Computed values

Calculations on MgLaZn2Ge2 [P-3m1, no. 164] with r2SCAN yield a volume of the unit cell (Z = 1) of 119.2 Å³.
Calculations on Pb2I3Br [P-3m1] with PET-MAD-S 1.6 (machine-learned potential) yield a cell volume V of 219.9 Å³ and a number of atoms in the cell of 6.
Calculations on Zr3AlO [Cmcm, no. 63] with LDA yield a unit cell volume (20 atoms) of 328.1 Å³.
Calculations on TlAsF4 [C2, no. 5] with PET-MAD-S 1.6 (machine-learned potential) yield a unit-cell volume (12 atoms) of 224.3 Å³.
With optB88-vdW, we obtain for SnSi2Ge3 [Imm2, no. 44] a cell volume V of 294.4 Å³, a number of atoms in the cell of 12 and a volume per atom of 24.53 Å³.
Calculations on WNi [P4/nmm, no. 129] with r2SCAN yield a volume of the conventional unit cell of 52.76 Å³ and a number of formula units Z of 2.
Calculations on CsCl-type LiTl with r2SCAN yield a unit cell volume (Z = 1) of 40.92 Å³ and a volume per atom of 20.46 Å³.
With r²SCAN+rVV10, we obtain for Li3NdOSe2 [P4/nmm, no. 129] a volume of the unit cell of 247.7 Å³ and a number of atoms in the cell of 14.
Calculations on CdPb2As2 [R-3m] with r²SCAN+rVV10 yield a unit cell volume (hexagonal axes) of 396.1 Å³, a number of atoms in the cell of 15 and a volume per atom of 26.41 Å³.
Calculations on Na2MgIn2S5 [R3m, no. 160] with r2SCAN yield a unit cell volume (hexagonal axes) of 617.7 Å³, a number of formula units Z of 3 and a volume per atom of 20.59 Å³.
Calculations on CdGeN2 [I-42d, no. 122] with HSE06 yield a unit cell volume of 207.8 Å³ and a number of formula units Z of 4.
With Stillinger-Weber (force field), we obtain for Zn8S6TeSe [Pm, no. 6] a unit cell volume (16 atoms) of 341.8 Å³.
With r²SCAN+rVV10, we obtain for 2H-NbTe2 [P63/mmc] a cell volume V of 164.6 Å³, a number of formula units Z of 2 and a volume per atom of 27.44 Å³.
Calculations on ZnHg2BiI3 [Pm] with PBEsol yield a cell volume V (7 atoms) of 277.5 Å³ and a volume per atom of 39.64 Å³.
With r2SCAN, we obtain for ThAsSe [P4/nmm, no. 129] a unit cell volume of 146.6 Å³ and a number of formula units Z of 2.
With r2SCAN, we obtain for GaAl5O9 [C2/m] a volume of the unit cell of 574.8 Å³, a number of atoms in the cell of 60 and a volume per atom of 9.580 Å³.
With r2SCAN, we obtain for MgCu6In [Amm2, no. 38] a unit cell volume (Z = 2) of 214.6 Å³.
Calculations on HfTi3N4 [P4/mmm, no. 123] with GFN1-xTB (tight binding) yield a cell volume V of 75.44 Å³ and a number of formula units Z of 1.
With LDA, we obtain for Ni2GeSe4 [Fd-3m, no. 227] a unit cell volume of 1051 Å³ and a number of atoms in the cell of 56.
With PBEsol, we obtain for Fe4Ni2CdGa [P-4m2, no. 115] a unit cell volume (8 atoms) of 96.82 Å³.
Calculations on NiAs-type NbS [P63/mmc, no. 194] with PET-MAD-S 1.6 (machine-learned potential) yield a unit cell volume of 62.66 Å³ and a number of formula units Z of 2.
Calculations on Na3Bi [Fm-3m, no. 225] with PET-OMat-S (machine-learned potential) yield a conventional cell volume (Z = 4) of 458.8 Å³.
Calculations on Y3WO7 [C2221] with r2SCAN yield a unit cell volume of 573.8 Å³ and a number of atoms in the cell of 44.
With r²SCAN+U, we obtain for mullite-type PrMn2O5 a cell volume of 378.2 Å³ and a number of formula units Z of 4.